Crystal & Symmetry & Method & Volume per atom [Å³/atom] \\
\hline
Hf$_{4}$MoAs$_{3}$ & I4/mcm, tetragonal & r²SCAN & 17.6 \\